## Cs2NbF4 (I4/mmm)
PET-MAD-S 1.6 (machine-learned potential) results
volume of the conventional unit cell (Z = 2): 282.2 Å³

## Hf4C3N (Pm-3m)
PET-OMAD-S (machine-learned potential) results
cell volume V (Z = 1): 96.10 Å³

## AuAsO₂ (P2₁/m)
PBEsol results
cell volume V: 115.7 Å³
number of formula units Z: 2

## AuNi2Sn (P4/mmm)
PBEsol results
cell volume V (Z = 1): 56.97 Å³
volume per atom: 14.24 Å³

## ZnHg₅S₄TeSe (Pm)
PBEsol results
cell volume V: 315.7 Å³
number of atoms in the cell: 12
volume per atom: 26.31 Å³

## CuSm₂CsSe₄ (Cmcm)
r²SCAN+rVV10 results
cell volume V (Z = 4): 891.8 Å³

## Al₂Pt₂Eu (P4/nmm)
r2SCAN results
unit cell volume (10 atoms): 191.2 Å³
volume per atom: 19.12 Å³

## BiCsS₂ (R-3m)
PBE results
unit cell volume (hexagonal axes): 375.5 Å³
number of formula units Z: 3